formula  space group  case  functional  remark  result
triclinic Nb<sub>9</sub>S<sub>8</sub> (niobium sulfide)  P1, triclinic  -  DFT (PBEsol)  -  enthalpy of formation -1.03 eV per atom
orthorhombic Ta<sub>4</sub>FeC<sub>2</sub> (tantalum iron carbide)  Cmcm, orthorhombic  -  r2SCAN with spin–orbit coupling  -  magnetic anisotropy energy density 1.26 MJ/m³; magnetocrystalline anisotropy (MCA) 0.73 meV per magnetic atom; total spin magnetisation (μ₀M_spin) 0.17 T
glassy La<sub>0.66</sub>Zr<sub>0.34</sub>O<sub>1.67</sub>  -  -  r2SCAN+rVV10  a learned potential made the glass  density d 5.99 g/cc
monoclinic SnGe<sub>2</sub>F<sub>8</sub>  C2/m, monoclinic  -  r2SCAN+rVV10  -  layer height h from lowest to highest nucleus 2.76 Å; stacking period per layer in the parent crystal 4.93 Å; shortest distance between atoms in adjacent layers 2.94 Å
chalcopyrite magnesium silicon arsenide  -  (101)-oriented surface, terminated by a half layer of As over Mg, from the bulk band edges  HSE06 hybrid DFT  -  surface electron affinity χ 3.20 eV
rhombohedral FeNiF<sub>6</sub> (iron nickel fluoride)  R-3, rhombohedral  pressurized to 2 GPa  r2SCAN meta-GGA  -  average DOS within approximately ±0.2 eV of the Fermi level 0.215 states/eV per atom; DOS spin polarization near E<sub>F</sub> 100 %; maximum atom-resolved spin moment 3.976 Bohr magnetons
CaGeTe2  R-3m  -  optB86b-vdW  -  ρ<sub>calc</sub> 5.17 g/cc; energy above the convex hull of competing phases 70 meV atom⁻¹
YMg4Ga2  P42/mnm  -  r2SCAN meta-GGA  -  shear elastic modulus 26.4 GPa; Young's modulus 68.1 GPa; Poisson's ratio 0.29; ρ<sub>calc</sub> 3.59 g/cc; incompressibility K 53.5 GPa; universal anisotropy 1.6
hexagonal Y-Ag-Zn compound YAgZn  P6<sub>3</sub>/mmc, hexagonal  -  r2SCAN meta-GGA  -  N_4d(E<sub>F</sub>) of Y in states/(eV·Y atom) 1.21; N_4d(E<sub>F</sub>) of Ag in states/(eV·Ag atom) 0.049; N_3d(E<sub>F</sub>) of Zn in states/(eV·Zn atom) 0.008
tetragonal Fe-Ir-Zn compound Fe<sub>2</sub>Ir<sub>3</sub>Zn  P4/mmm, tetragonal  -  DFT (PBEsol)  -  v<sub>t</sub> (polycrystal) 2.845 km s⁻¹; Debye temperature from elastic constants 403.6 K
tetragonal CsPb2Cl5  I4/mcm  -  r2SCAN+rVV10  without LO-TO splitting  maximum zone-center phonon frequency (no LO-TO splitting) 220 cm-1
CaGeO3  I41/a  -  HSE06 hybrid DFT  -  calculated direct gap E<sub>g</sub>^dir 4.65 eV; calculated E<sub>g</sub>^SOC 4.58 eV
tetragonal aluminium vanadate  I-4, tetragonal  -  r2SCAN meta-GGA  -  F<sub>vib</sub> including zero-point energy at 50 K 83 meV atom⁻¹; F<sub>vib</sub> including zero-point energy at 100 K 80 meV atom⁻¹; F<sub>vib</sub> including zero-point energy at 200 K 70 meV atom⁻¹; F<sub>vib</sub> including zero-point energy at 298 K 53 meV atom⁻¹; F<sub>vib</sub> including zero-point energy at 600 K -32 meV atom⁻¹; F<sub>vib</sub> including zero-point energy at 1000 K -198 meV atom⁻¹
trigonal MgGeZn<sub>4</sub>O<sub>6</sub>  P3, trigonal  -  HSE06 hybrid DFT  -  calculated energy gap 2.75 eV
tetragonal SrFe<sub>2</sub>C<sub>2</sub> (strontium iron carbide)  I4/mmm, tetragonal  -  r2SCAN meta-GGA  -  average Bader volume per Sr atom 17.8 Å3; average Bader volume per Fe atom 10.0 Å3; average Bader volume per C atom 13.5 Å3
orthorhombic Ag<sub>5</sub>Sb<sub>3</sub> (silver antimonide)  Cmmm, orthorhombic  -  r2SCAN meta-GGA  -  unscreened Drude plasma energy 5.74 eV; minimum unscreened plasma energy over polarizations 5.00 eV; lowest bulk plasmon energy 12.67 eV; negative of the ratio of the real to the imaginary part of the permittivity at 633 nm 0.71; fraction of incident sunlight absorbed by an opaque specimen 30 %; daylight transmission at 10 nm thickness 23 %
monoclinic YMnF<sub>5</sub> (yttrium manganese fluoride)  C2/c, monoclinic  -  r2SCAN+U  -  maximum spin moment within an atomic sphere 4.21 Bohr magnetons; splitting between spin-up and spin-down bands averaged over the top 1 eV of filled states 0.003 eV; avg. spin splitting (CBM to CBM + 1 eV) 0.019 eV
FeZn6Ga6  C2/m  -  MACE-MPA-0 (machine-learned potential)  doubtful: it relaxed to a cell whose proportions differ from the given one's by over 8%  lowest ω<sub>opt</sub>(Γ) (< 0 if imaginary) 28.04 cm-1
LaCo3Ga2  P6/mmm  -  r2SCAN meta-GGA  -  La 5d electron count per atom (filled states) 2.4; centroid of the occupied La 5d PDOS (E<sub>F</sub> = 0) -2.86 eV; La 4f electron count per atom (filled states) 0.2; centroid of the occupied La 4f PDOS (E<sub>F</sub> = 0) -1.76 eV; Co 3d electron count per atom (filled states) 7.8; centroid of the occupied Co 3d PDOS (E<sub>F</sub> = 0) -2.16 eV
sillenite Bi<sub>12</sub>TiO<sub>20</sub>  -  (100)-oriented surface, terminated by 2 O over Bi<sub>2</sub>O<sub>2</sub>, from the bulk band edges  r2SCAN meta-GGA  -  surface electron affinity χ 3.07 eV
tetragonal V-Al compound VAl<sub>8</sub>  I4/mmm, tetragonal  -  r2SCAN meta-GGA  -  real part ε<sub>1</sub> of the complex permittivity for 633 nm light -21; imaginary part of the dielectric function at 633 nm 43
orthorhombic Ti-Mo-Ga compound Ti<sub>8</sub>MoGa<sub>2</sub>  Immm, orthorhombic  -  r2SCAN meta-GGA  -  volume per atom 16.8 Å^3/atom
tetragonal CaCoNiAs<sub>2</sub> (calcium cobalt nickel arsenide)  I-4m2, tetragonal  -  r2SCAN meta-GGA  -  shear elastic modulus 54.4 GPa; Young's modulus 135 GPa; Poisson's ratio 0.24; ρ<sub>calc</sub> 6.25 g/cc; incompressibility K 84.3 GPa; universal anisotropy 0.63
orthorhombic C<sub>3</sub>H<sub>10</sub>N<sub>2</sub>O<sub>5</sub>  Pna2<sub>1</sub>, orthorhombic  -  r2SCAN+rVV10  -  N 2p electron count per atom (filled states) 4.2; occupied N 2p band center relative to the valence band maximum -7.21 eV